Simulation summary

With DFT (r2SCAN), we obtain for the (100) surface of cubic HfRh3C (Pm-3m) a surface energy σ of 1.11 J/m^2.